Simulation summary

| Formula | Space group | Method | Result |
|---|---|---|---|
| Ti2NbBi | P42/mmc | DFT (r2SCAN) | calculated density 8.74 g/cm3; crystal binding energy relative to isolated atoms 4.63 eV/atom; N(EF) 0.75 per eV per atom |
| In4Rh5Zr | P4/mmm | DFT (r2SCAN) | DOS at the Fermi level 0.48 per eV per atom |